Simulation summary

- Er₄Pt₃ (R3̄m): r2SCAN cell volume (hexagonal axes, 21 atoms) 476.3 Å³
- LiThNSe (R-3m): r2SCAN conventional cell volume (hexagonal axes, 24 atoms) 459.4 Å³, volume per atom 19.14 Å³
- hexagonal Li₃Sb (P6₃/mmc): PBEsol+D3(BJ) unit cell volume 144.4 Å³, number of atoms in the cell 8
- TiAuZnSi (Pmmm): SG4 volume of the conventional unit cell (4 atoms) 59.37 Å³
- Al₂Au₈Mg (C2/m): PET-OMAD-S (machine-learned potential) unit cell volume (22 atoms) 363.2 Å³, volume per atom 16.51 Å³
- Mo₂SbTi (P4₂/mmc): HSE06 volume of the conventional unit cell (Z = 2) 130.6 Å³
- Ca5S4Se (C2/m): PBEsol cell volume 459.8 Å³, number of formula units Z 2
- MnO₄Rb (Pnma): r2SCAN volume of the unit cell 410.2 Å³, number of atoms in the cell 24
- LuO₇ScSi₂ (C2): MACE-MPA-0 (machine-learned potential) cell volume (Z = 2) 269.8 Å³
- Al₁₅As₁₆InS₄₈ (Cm): optB86b-vdW cell volume V 3456 Å³, number of atoms in the cell 160
- antifluorite Li₂O: MACE-MPA-0 (machine-learned potential) unit cell volume 101.4 Å³, number of atoms in the cell 12, volume per atom 8.449 Å³
- Ca2HFCl2 (P-4m2): r2SCAN cell volume V 101.6 Å³, number of formula units Z 1, volume per atom 16.93 Å³
- Ge-III: LDA unit cell volume 239.8 Å³, number of atoms in the cell 12, volume per atom 19.98 Å³
- BaIn2O4 (P21/c): PBE0 volume of the conventional unit cell (Z = 8) 825.4 Å³
- Ba₂P (R3̄m): LDA unit-cell volume (hexagonal axes) 389.9 Å³, number of atoms in the cell 9, volume per atom 43.32 Å³
- F₆TaZr (Fm3̄m): MACE-MPA-0 (machine-learned potential) unit-cell volume 608.0 Å³, number of formula units Z 4
- La8RhAg2 (C2/m): r2SCAN cell volume (Z = 2) 694.1 Å³
- Mg3Zn2Ga (P4/mmm): r2SCAN volume of the conventional unit cell (Z = 1) 106.8 Å³, volume per atom 17.80 Å³
- F₆FrMnV (Imma): r2SCAN+U volume of the conventional unit cell (36 atoms) 606.2 Å³
- Pt₃Te₂ (R32): PBEsol cell volume V (hexagonal axes) 311.9 Å³, number of formula units Z 3
- Ta₄VW (P4mm): r2SCAN unit cell volume 101.4 Å³, number of formula units Z 1
- CuSrH3 (Pm-3m): PBE unit cell volume (5 atoms) 53.61 Å³, volume per atom 10.72 Å³
- C₃Mo₃Ta₂V (P3m1): BEEF-vdW cell volume 115.3 Å³, number of atoms in the cell 9
- ordered Mo₀.₅W₂.₅Co (P4̄m2): r2SCAN cell volume (8 atoms) 117.5 Å³, volume per atom 14.69 Å³
- AlB₆N₇ (Fmm2): GFN1-xTB (tight binding) unit-cell volume (Z = 4) 571.4 Å³
- Mn5Si3-type Zr5Si3 (P63/mcm): PET-MAD-S 1.6 (machine-learned potential) unit cell volume (Z = 2) 309.6 Å³
- AgSr₂Zn (Amm2): PBEsol unit cell volume (Z = 2) 242.0 Å³
- Ta2Cu2CS2 (P-3m1): r2SCAN cell volume V (7 atoms) 99.47 Å³
- CaGePPd₂ (I4mm): r2SCAN+rVV10 unit-cell volume 175.1 Å³, number of formula units Z 2
- Ge₃Sn (R3m): SevenNet-0 (machine-learned potential) volume of the unit cell (hexagonal axes) 323.0 Å³, number of formula units Z 3
- Zn₂Zr (P6/mmm): r2SCAN cell volume V 51.06 Å³, number of atoms in the cell 3, volume per atom 17.02 Å³
- CdPSbSn (Cc): HSEsol unit cell volume 461.1 Å³, number of atoms in the cell 16